Computed values

crystal & space group & functional & result \\
\hline
CrMnP$_2$ & P$\bar{3}$m1 & LDA & conventional cell volume (4 atoms) 46.62 Å³ \\
Ru$_2$PtNi & P3m1 & WC & volume of the conventional unit cell (Z = 1) 53.04 Å³; volume per atom 13.26 Å³ \\